| compound | symmetry | case | functional | remark | result | observed |
|---|---|---|---|---|---|---|
| SiO2 | Cc | B on Si's site, site 4a at 0 0.13 0 | r2SCAN with HSE06 band edges | further charges may be stable | transition level above valence band (0/-1) 3.16 eV; transition level below conduction band (0/-1) 4.34 eV | - |
| a-Zn$_{20}$Sn$_{20}$O$_{60}$ | - | gallium replacing zinc (GaZn), mean over sites | HSE06 hybrid DFT | this method failed its lab check; a learned potential made the glass; only 1 of 6 sites gave a value | transition level above valence band (+1/-1) 3.09 eV; transition level below conduction band (+1/-1) -0.43 eV | - |
| 4H-SiC | #186 | boron–magnesium complex (BC–MgSi) | HSE06 hybrid DFT | B_C–Mg_Si(+3) can rearrange into a lower defect; B_C–Mg_Si can rearrange into a lower defect | transition level above valence band (+3/-1) 0.70 eV; transition level below conduction band (+3/-1) 2.44 eV | - |
| BaTe$_{2}$ | #140 | antimony replacing tellurium (SbTe) | DD-RSH-CAM | - | transition level above valence band (0/-1) 0.35 eV; transition level below conduction band (0/-1) 0.98 eV | - |
| MgCN$_{2}$ | #166 | nitrogen self-interstitial (N$_{i}$) | r2SCAN with HSE06 band edges | - | transition level above valence band (+1/0) 0.32 eV; transition level below conduction band (+1/0) 4.76 eV; transition level above valence band (0/-1) 2.46 eV; transition level below conduction band (0/-1) 2.63 eV; transition level above valence band (-1/-3) 3.99 eV; transition level below conduction band (-1/-3) 1.10 eV | - |
| UTm$_{6}$O$_{12}$ | #148 | niobium replacing uranium (NbU) | HSE06 hybrid DFT | 4f levels left out | transition level above valence band (+1/-1) 0.85 eV; transition level below conduction band (+1/-1) 2.87 eV | - |
| Zn$_{2}$Ge$_{2}$AsP$_{3}$ | #5 | vacancy on the germanium sublattice (VGe) | HSE06 hybrid DFT | - | transition level above valence band (+1/0) 0.15 eV; transition level below conduction band (+1/0) 1.65 eV; transition level above valence band (0/-2) 1.52 eV; transition level below conduction band (0/-2) 0.28 eV; transition level above valence band (-2/-4) 1.74 eV; transition level below conduction band (-2/-4) 0.06 eV | - |
| monoclinic Ga$_{2}$O$_{3}$ | - | magnesium–zinc complex (MgGa–ZnGa) | r2SCAN meta-GGA | - | transition level above valence band (0/-1) 0.34 eV; transition level above valence band (-1/-2) 0.91 eV | - |
| monoclinic HfO2 | P21/c | C on O's site next to C on O's site | r2SCAN meta-GGA | a level of C_O–C_O may be missing | transition level above valence band (+2/+1) 2.76 eV; transition level above valence band (+1/0) 3.00 eV; transition level above valence band (0/-1) 3.30 eV; transition level above valence band (-1/-2) 3.50 eV; transition level above valence band (-2/-4) 3.93 eV | - |
| m-ZrO$_{2}$ | - | titanium–fluorine complex (Ti$_{Zr}$–F$_{i}$) | PBE0 | Ti_Zr–F_i can rearrange into a lower defect | transition level above valence band (-1/-2) 4.25 eV | - |
| PtSr$_{8}$Si$_{2}$O$_{14}$ | #5 | vacancy on the oxygen sublattice (VO), site 4c at 0.04 0.5 0.76 | HSE06 hybrid DFT | further charges may be stable | transition level above valence band (+1/0) 0.90 eV; transition level below conduction band (+1/0) 3.13 eV | - |
| Sc$_{2}$BaTe$_{4}$ | #62 | interstitial hydrogen (H$_{i}$) | HSE06 hybrid DFT | - | transition level above valence band (+1/-1) 0.66 eV; transition level below conduction band (+1/-1) 0.38 eV | - |
| Na3AgO2 | Ibam | N on O's site | r2SCAN with HSE06 band edges | - | transition level above valence band (0/-1) 1.61 eV; transition level below conduction band (0/-1) 0.67 eV | - |
| h-BN | - | beryllium–vacancy complex (BeB–VB) | HSE06 hybrid DFT | Be_B–v_B(-3) may not be converged; Be_B–v_B(-4) may not be converged; Be_B–v_B can rearrange into a lower defect | transition level above valence band (-3/-4) 5.18 eV; transition level below conduction band (-3/-4) 0.37 eV | - |
| InZnAgSe$_{3}$ | #8 | fluorine replacing selenium (FSe), site 2a at 0.5 0 0.27 | r2SCAN+rVV10 with HSE06 band edges | further charges may be stable | transition level above valence band (+1/-1) 0.85 eV; transition level below conduction band (+1/-1) 0.10 eV | - |
| HfCa$_{6}$O$_{8}$ | #225 | aluminum replacing hafnium (AlHf) | HSE06 hybrid DFT | - | transition level above valence band (+1/0) 1.02 eV; transition level below conduction band (+1/0) 4.83 eV; transition level above valence band (0/-1) 1.04 eV; transition level below conduction band (0/-1) 4.81 eV | - |
| MgCd2ZnO4 | Imma | Mg vacancy | r2SCAN with HSE06 band edges | - | transition level above valence band (-1/-2) 0.35 eV; transition level below conduction band (-1/-2) 1.58 eV | - |
| Pb$_{3}$Li$_{14}$Rb$_{2}$O$_{14}$ | #71 | nitrogen replacing oxygen (NO), site 8l at 0 0.19 0.37 | HSE06 hybrid DFT | - | transition level above valence band (+3/+2) 0.97 eV; transition level below conduction band (+3/+2) 2.46 eV; transition level above valence band (+2/0) 1.21 eV; transition level below conduction band (+2/0) 2.22 eV; transition level above valence band (0/-1) 1.96 eV; transition level below conduction band (0/-1) 1.47 eV | - |
| InZnPS | #160 | vacancy on the zinc sublattice (VZn) | HSE06 hybrid DFT | further charges may be stable | transition level above valence band (-1/-2) 0.61 eV; transition level below conduction band (-1/-2) 1.08 eV | - |
| alpha-HgS | - | nitrogen replacing sulfur (NS) | r2SCAN+rVV10 with HSE06 band edges | - | transition level above valence band (+2/+1) 0.56 eV; transition level below conduction band (+2/+1) 1.66 eV; transition level above valence band (+1/0) 0.96 eV; transition level below conduction band (+1/0) 1.25 eV; transition level above valence band (0/-1) 0.98 eV; transition level below conduction band (0/-1) 1.23 eV | - |
| α-Al$_{2}$O$_{3}$ | - | hydrogen–oxygen complex (H$_{i}$–O$_{i}$) | HSE06 hybrid DFT | the host may rearrange around H_i–O_i(+3) | transition level above valence band (+3/+2) 0.05 eV; transition level below conduction band (+3/+2) 8.06 eV | - |
| AlMg$_{2}$AgTe$_{4}$ | #121 | nitrogen replacing tellurium (NTe) | r2SCAN+rVV10 with HSE06 band edges | - | transition level above valence band (0/-1) 0.16 eV; transition level below conduction band (0/-1) 2.51 eV | - |
| 3C-GaP | - | zinc replacing gallium (ZnGa) | r2SCAN with HSE06 band edges | - | transition level above valence band (0/-1) 0.06 eV; transition level below conduction band (0/-1) 2.21 eV | GaP (F-43m): defect level above the valence band = 0.07 eV (for Zn, acceptor, approximate); GaP (zincblende, F-43m): defect level above the valence band = 0.0697 eV (for Zn, acceptor, Ga site) |
| wurtzite-kesterite ZnAg$_{2}$SiS$_{4}$ | - | zinc on the silicon site (ZnSi) | HSE06 hybrid DFT | - | transition level above valence band (+1/0) 0.19 eV; transition level below conduction band (+1/0) 2.76 eV; transition level above valence band (0/-1) 0.91 eV; transition level below conduction band (0/-1) 2.04 eV; transition level above valence band (-1/-2) 1.05 eV; transition level below conduction band (-1/-2) 1.90 eV | - |
| Te$_{2}$O$_{5}$ | #4 | chlorine replacing oxygen (ClO), site 2a at 0.12 0.35 0.49 | r2SCAN with HSE06 band edges | - | transition level above valence band (+1/-1) 2.59 eV; transition level below conduction band (+1/-1) 0.58 eV | - |
| Mg$_{2}$SiSe$_{4}$ | #62 | vacancy on the selenium sublattice (VSe), site 8d at 0.17 0.52 0.25 | r2SCAN with HSE06 band edges | further charges may be stable | transition level above valence band (+2/+1) 0.94 eV; transition level below conduction band (+2/+1) 2.13 eV; transition level above valence band (+1/0) 1.20 eV; transition level below conduction band (+1/0) 1.87 eV | - |
| AuYBaS$_{3}$ | #63 | vacancy on the yttrium sublattice (VY) | HSE06 hybrid DFT | By its imaginary polar vibration the perfect crystal would distort at 0 K, and these numbers are for the undistorted form | transition level above valence band (-2/-3) 0.56 eV; transition level below conduction band (-2/-3) 1.92 eV | - |
| HfScCuSe$_{4}$ | #74 | vacancy on the copper sublattice (VCu) | HSE06 hybrid DFT | - | transition level above valence band (0/-1) 0.00 eV; transition level below conduction band (0/-1) 0.59 eV | - |
| a-Hf$_{16.67}$Si$_{16.67}$O$_{66.67}$ | - | iron replacing silicon (FeSi), mean over sites | HSE06 hybrid DFT | this method failed its lab check; a learned potential made the glass | transition level above valence band (-2/-3) 5.66 eV; transition level below conduction band (-2/-3) 0.28 eV; transition level above valence band (+1/-1) 1.27 eV; transition level below conduction band (+1/-1) 4.67 eV | - |
| La3CuSnSe7 | P63 | Co on Sn's site | DD-RSH-CAM | - | transition level above valence band (0/-1) 0.12 eV; transition level below conduction band (0/-1) 2.31 eV; transition level above valence band (-1/-2) 0.39 eV; transition level below conduction band (-1/-2) 2.05 eV | - |
| Cu$_{2}$SrO$_{2}$ | #141 | vacancy on the oxygen sublattice (VO) | DD-RSH-CAM | further charges may be stable | transition level above valence band (-1/-2) 3.97 eV; transition level below conduction band (-1/-2) 0.23 eV | - |
| HgMg$_{3}$O$_{4}$ | #65 | vacancy on the oxygen sublattice (VO), site 4h at 0.22 0 0.5 | r2SCAN with HSE06 band edges | further charges may be stable | transition level above valence band (+2/0) 1.18 eV; transition level below conduction band (+2/0) 0.97 eV | - |